Calculated properties

Task: estimate the r2SCAN+rVV10 result for La₂Ir [P3̄m1].
Answer: unscreened intraband plasma energy 3.69 eV, energy of the lowest-lying plasmon 10.65 eV, −Re(ε)/Im(ε) at a wavelength of 633 nm 0.49, solar absorptance of an opaque sample 47 %, daylight transmission at 10 nm thickness 47 % and hyperbolic spectral bandwidth Δ(ħω) 0.00 eV

Task: estimate the DFT (r2SCAN) result for LaIrPdGa₂ [P4/nmm].
Answer: unscreened intraband plasma energy 4.24 eV, smallest principal value of unscreened ħω_p 2.43 eV, energy of the lowest-lying plasmon 13.23 eV, −Re(ε)/Im(ε) at a wavelength of 633 nm 0.23, solar absorptance of an opaque sample 39 % and daylight transmission at 10 nm thickness 31 %

Q: What does r2SCAN+rVV10 give for Ca₂LaZn₂Si₂ [R3̄m]?
A: The unscreened intraband plasma energy is 2.45 eV, the smallest principal value of unscreened ħω_p is 1.98 eV, the energy of the lowest-lying plasmon is 12.47 eV, the solar absorptance of an opaque sample is 53 %, the daylight transmission at 10 nm thickness is 32 % and the hyperbolic spectral bandwidth Δ(ħω) is 0.00 eV.

Q: What does DFT (r2SCAN) give for La₂MgIr₄Si₃ [P4̄m2]?
A: The unscreened intraband plasma energy is 3.76 eV, the smallest principal value of unscreened ħω_p is 3.35 eV, the energy of the lowest-lying plasmon is 16.21 eV, the solar absorptance of an opaque sample is 48 %, the daylight transmission at 10 nm thickness is 26 % and the hyperbolic spectral bandwidth Δ(ħω) is 0.00 eV.

Task: estimate the DFT (r2SCAN) result for CePtAl [Pnma].
Answer: unscreened intraband plasma energy 2.43 eV, smallest principal value of unscreened ħω_p 2.13 eV, energy of the lowest-lying plasmon 14.42 eV, −Re(ε)/Im(ε) at a wavelength of 633 nm 0.09, solar absorptance of an opaque sample 42 % and daylight transmission at 10 nm thickness 27 %

Task: estimate the DFT (r2SCAN) result for V2WMo5 [I4/mmm].
Answer: unscreened intraband plasma energy 6.93 eV, energy of the lowest-lying plasmon 11.03 eV, −Re(ε)/Im(ε) at a wavelength of 633 nm 0.09, solar absorptance of an opaque sample 34 %, daylight transmission at 10 nm thickness 16 % and hyperbolic spectral bandwidth Δ(ħω) 0.00 eV

Task: estimate the DFT (r2SCAN) result for Co₃Ni₂ [R3̄m].
Answer: unscreened intraband plasma energy 7.13 eV, smallest principal value of unscreened ħω_p 6.44 eV, energy of the lowest-lying plasmon 11.90 eV, −Re(ε)/Im(ε) at a wavelength of 633 nm 0.51, solar absorptance of an opaque sample 27 % and daylight transmission at 10 nm thickness 20 %

Task: estimate the DFT (r2SCAN) result for Ca₂YSc [P4mm].
Answer: unscreened intraband plasma energy 2.16 eV, smallest principal value of unscreened ħω_p 1.39 eV, energy of the lowest-lying plasmon 10.37 eV, −Re(ε)/Im(ε) at a wavelength of 633 nm 0.89, solar absorptance of an opaque sample 37 % and daylight transmission at 10 nm thickness 45 %

Q: What does DFT (r2SCAN) give for Ti₄VIr₃ [Pmmm]?
A: The unscreened intraband plasma energy is 3.32 eV, the smallest principal value of unscreened ħω_p is 2.50 eV, the energy of the lowest-lying plasmon is 13.06 eV, the solar absorptance of an opaque sample is 40 %, the daylight transmission at 10 nm thickness is 16 % and the hyperbolic spectral bandwidth Δ(ħω) is 0.00 eV.

Task: estimate the DFT (r2SCAN) result for Y₂HfRh₂ [P4/mbm].
Answer: unscreened intraband plasma energy 3.14 eV, smallest principal value of unscreened ħω_p 2.78 eV, energy of the lowest-lying plasmon 10.36 eV, solar absorptance of an opaque sample 41 %, daylight transmission at 10 nm thickness 21 % and hyperbolic spectral bandwidth Δ(ħω) 0.00 eV

Task: estimate the DFT (r2SCAN) result for YAu₂Si₂ [P4/nmm].
Answer: unscreened intraband plasma energy 3.80 eV, smallest principal value of unscreened ħω_p 2.49 eV, energy of the lowest-lying plasmon 15.04 eV, solar absorptance of an opaque sample 45 %, daylight transmission at 10 nm thickness 18 % and hyperbolic spectral bandwidth Δ(ħω) 0.00 eV

Task: estimate the DFT (r2SCAN) result for FePt [Pmma].
Answer: unscreened intraband plasma energy 6.24 eV, smallest principal value of unscreened ħω_p 6.00 eV, solar absorptance of an opaque sample 38 %, daylight transmission at 10 nm thickness 16 %, hyperbolic spectral bandwidth Δ(ħω) 0.00 eV and ⟨ε2^inter⟩ (800–2500 nm) 22

Q: What does DFT (r2SCAN) give for CoPt₄ [I4/m]?
A: The unscreened intraband plasma energy is 4.81 eV, the −Re(ε)/Im(ε) at a wavelength of 633 nm is 0.45, the solar absorptance of an opaque sample is 29 %, the daylight transmission at 10 nm thickness is 14 %, the hyperbolic spectral bandwidth Δ(ħω) is 0.00 eV and the ⟨ε2^inter⟩ (800–2500 nm) is 65.

Q: What does DFT (r2SCAN) give for BaZr₂As₂O [P4/mmm]?
A: The unscreened intraband plasma energy is 3.29 eV, the smallest principal value of unscreened ħω_p is 2.50 eV, the energy of the lowest-lying plasmon is 10.68 eV, the solar absorptance of an opaque sample is 65 %, the daylight transmission at 10 nm thickness is 51 % and the hyperbolic spectral bandwidth Δ(ħω) is 0.00 eV.

Task: estimate the DFT (r2SCAN) result for V₂Ni₉Pt [P4/mmm].
Answer: unscreened intraband plasma energy 3.27 eV, smallest principal value of unscreened ħω_p 1.77 eV, −Re(ε)/Im(ε) at a wavelength of 633 nm 0.28, solar absorptance of an opaque sample 29 %, daylight transmission at 10 nm thickness 10 % and hyperbolic spectral bandwidth Δ(ħω) 0.00 eV

Q: What does DFT (r2SCAN) give for LaMn₂Al₉ [P6/mmm]?
A: The unscreened intraband plasma energy is 2.54 eV, the smallest principal value of unscreened ħω_p is 2.09 eV, the energy of the lowest-lying plasmon is 14.99 eV, the solar absorptance of an opaque sample is 43 %, the daylight transmission at 10 nm thickness is 19 % and the hyperbolic spectral bandwidth Δ(ħω) is 0.00 eV.

Q: What does DFT (r2SCAN) give for Fe₆GaSi [P4/mmm]?
A: The unscreened intraband plasma energy is 3.99 eV, the smallest principal value of unscreened ħω_p is 3.93 eV, the energy of the lowest-lying plasmon is 19.32 eV, the −Re(ε)/Im(ε) at a wavelength of 633 nm is 0.39, the solar absorptance of an opaque sample is 37 % and the daylight transmission at 10 nm thickness is 20 %.

Q: What does DFT (r2SCAN) give for CaReN₂ [P4/mmm]?
A: The unscreened intraband plasma energy is 6.68 eV, the smallest principal value of unscreened ħω_p is 4.62 eV, the energy of the lowest-lying plasmon is 5.50 eV, the solar absorptance of an opaque sample is 37 %, the daylight transmission at 10 nm thickness is 26 % and the hyperbolic spectral bandwidth Δ(ħω) is 0.00 eV.

Q: What does DFT (r2SCAN) give for Y₂FeZn [P4/mmm]?
A: The unscreened intraband plasma energy is 4.03 eV, the smallest principal value of unscreened ħω_p is 3.86 eV, the energy of the lowest-lying plasmon is 12.52 eV, the solar absorptance of an opaque sample is 46 %, the daylight transmission at 10 nm thickness is 40 % and the hyperbolic spectral bandwidth Δ(ħω) is 0.00 eV.

Task: estimate the DFT (r2SCAN) result for Y6Ir5Pd [Immm].
Answer: unscreened intraband plasma energy 4.47 eV, smallest principal value of unscreened ħω_p 3.48 eV, energy of the lowest-lying plasmon 10.98 eV, −Re(ε)/Im(ε) at a wavelength of 633 nm 0.75, solar absorptance of an opaque sample 37 % and daylight transmission at 10 nm thickness 45 %

Task: estimate the r2SCAN+rVV10 result for Ca₄La₂Bi₃O₂ [I4/mmm].
Answer: unscreened intraband plasma energy 2.17 eV, smallest principal value of unscreened ħω_p 0.09 eV, energy of the lowest-lying plasmon 8.86 eV, interband transition threshold 0.56 eV, solar absorptance of an opaque sample 70 % and daylight transmission at 10 nm thickness 44 %

Task: estimate the DFT (r2SCAN) result for Au₂AlSn [R3̄m].
Answer: unscreened intraband plasma energy 7.53 eV, energy of the lowest-lying plasmon 11.98 eV, −Re(ε)/Im(ε) at a wavelength of 633 nm 0.89, solar absorptance of an opaque sample 23 %, daylight transmission at 10 nm thickness 17 % and hyperbolic spectral bandwidth Δ(ħω) 0.00 eV

Q: What does DFT (r2SCAN) give for Ba₄PtZn₃ [Pmm2]?
A: The unscreened intraband plasma energy is 2.71 eV, the smallest principal value of unscreened ħω_p is 1.50 eV, the energy of the lowest-lying plasmon is 6.98 eV, the −Re(ε)/Im(ε) at a wavelength of 633 nm is 0.59, the solar absorptance of an opaque sample is 43 % and the daylight transmission at 10 nm thickness is 45 %.

Task: estimate the DFT (r2SCAN) result for ErOsB2 [Pnma].
Answer: unscreened intraband plasma energy 2.00 eV, smallest principal value of unscreened ħω_p 1.78 eV, energy of the lowest-lying plasmon 20.95 eV, solar absorptance of an opaque sample 52 %, daylight transmission at 10 nm thickness 24 % and hyperbolic spectral bandwidth Δ(ħω) 0.00 eV